DFT results

Task: estimate the DFT (PBE) result for PtFe (space group R-3m, rhombohedral).
Answer: unit cell volume (hexagonal axes, 6 atoms) 84.70 Å³ and volume per atom 14.12 Å³

Task: estimate the r2SCAN meta-GGA result for Ca2C (space group P4_2/mnm, tetragonal).
Answer: unit cell volume (6 atoms) 143.5 Å³

Q: What does r2SCAN+rVV10 give for C14H34CuN4O18S2 (space group P-1, triclinic)?
A: The unit cell volume (73 atoms) is 635.1 Å³.

Task: estimate the r2SCAN+U result for CaPu(PO4)2 (space group C2/m, monoclinic).
Answer: unit cell volume (Z = 2) 323.5 Å³

Q: What does DFT (PBEsol) give for Ta2Zn3Al3 (space group Pmmm, orthorhombic)?
A: The unit cell volume is 119.7 Å³, the number of formula units Z is 1 and the volume per atom is 14.96 Å³.

Q: What does MS1 give for NaGaSiO4 (space group I-4, tetragonal)?
A: The unit cell volume is 190.6 Å³, the number of atoms in the cell is 14 and the volume per atom is 13.61 Å³.

Q: What does DFT (PBEsol) give for Ta5Ge3 (space group I4/mcm, tetragonal)?
A: The unit cell volume is 520.1 Å³ and the number of formula units Z is 4.

Q: What does r2SCAN meta-GGA give for CaS2 (space group Immm)?
A: The unit cell volume (6 atoms) is 141.2 Å³.

Q: What does HSE06 hybrid DFT give for Cr2TaHfC4 (space group P2/m) (remark: not the ground state)?
A: The unit cell volume is 83.68 Å³ and the number of atoms in the cell is 8.

Q: What does r2SCAN+rVV10 give for T′-La2CuO4 (space group I4/mmm, tetragonal)?
A: The unit cell volume (14 atoms) is 198.9 Å³.

Task: estimate the DFT (PBEsol) result for Y2Rh2Sb (space group Immm, orthorhombic).
Answer: unit cell volume (10 atoms) 205.7 Å³

Q: What does HSE06 hybrid DFT give for MnCoGe (space group I4mm) (remark: doubtful: it relaxed to a cell whose proportions differ from the given one's by over 8%)?
A: The unit cell volume is 84.23 Å³ and the number of atoms in the cell is 6.

Q: What does r2SCAN+U give for La2NiCoO6 (space group R-3)?
A: The unit cell volume (hexagonal axes, Z = 3) is 343.5 Å³.

Task: estimate the r2SCAN+U result for TiNb2O5 (space group R-3, rhombohedral).
Answer: unit cell volume (hexagonal axes) 2995 Å³ and number of atoms in the cell 240

Q: What does DFT (PBEsol) give for MgSb4O8 (space group P-1, triclinic)?
A: The unit cell volume (Z = 1) is 184.0 Å³ and the volume per atom is 14.15 Å³.

Task: estimate the PET-OMat-S (machine-learned potential) result for Fe2Co5Ni5 (space group C2/m).
Answer: unit cell volume 262.9 Å³ and number of atoms in the cell 24

Q: What does SG4 give for MgBePbGeP4 (space group I-4, tetragonal)?
A: The unit cell volume (16 atoms) is 335.9 Å³.

Q: What does DFT (PBE) give for HfSiC2 (space group R3m, rhombohedral)?
A: The unit cell volume (hexagonal axes) is 159.5 Å³ and the number of atoms in the cell is 12.

Task: estimate the r2SCAN meta-GGA result for La3CuGaS7 (space group P63).
Answer: unit cell volume 548.2 Å³ and number of atoms in the cell 24

Q: What does r2SCAN meta-GGA give for Ti4VPd3 (space group P4/mmm, tetragonal)?
A: The unit cell volume is 122.7 Å³, the number of atoms in the cell is 8 and the volume per atom is 15.34 Å³.

Q: What does AM05 give for La2Au4ZnGaIn2 (space group C222, orthorhombic)?
A: The unit cell volume (20 atoms) is 444.3 Å³.

Q: What does DFT (PBEsol) give for Li2Ba2AsBi (space group Pmma)?
A: The unit cell volume (Z = 2) is 351.9 Å³.

Q: What does DFT (PBEsol) give for CO2 (space group P4_2/mnm, tetragonal)?
A: The unit cell volume (Z = 2) is 53.82 Å³ and the volume per atom is 8.970 Å³.

Q: What does r2SCAN meta-GGA give for Ti6InSn2 (space group P-62m)?
A: The unit cell volume (Z = 1) is 170.9 Å³.

Q: What does HSE06 hybrid DFT give for NbIrTiAl (space group F-43m, cubic) (remark: not the ground state)?
A: The unit cell volume is 249.5 Å³, the number of formula units Z is 4 and the volume per atom is 15.59 Å³.

Task: estimate the r2SCAN meta-GGA result for BiCu3Se4 (space group I-42m, tetragonal).
Answer: unit cell volume 373.9 Å³ and number of formula units Z 2

Q: What does r2SCAN+rVV10 give for Pb2In2STe4 (space group P-3m1, trigonal)?
A: The unit cell volume (9 atoms) is 278.6 Å³ and the volume per atom is 30.96 Å³.

Task: estimate the r2SCAN+U+rVV10 result for MnO (space group P4/nmm).
Answer: unit cell volume (4 atoms) 47.12 Å³

Q: What does DFT (PBEsol) give for SrCdO2 (space group P3_121, trigonal)?
A: The unit cell volume is 211.1 Å³ and the number of formula units Z is 3.

Q: What does PBEsol+U give for MgZnCo4O8 (space group F-43m, cubic)?
A: The unit cell volume is 512.5 Å³ and the number of formula units Z is 4.

Q: What does DFT (PBEsol) give for NbAs (space group P-6m2, hexagonal)?
A: The unit cell volume (2 atoms) is 34.26 Å³.

Q: What does PET-OMat-S+D3(BJ) (machine-learned potential) give for LaPtI (space group P-3m1, trigonal)?
A: The unit cell volume (6 atoms) is 190.9 Å³.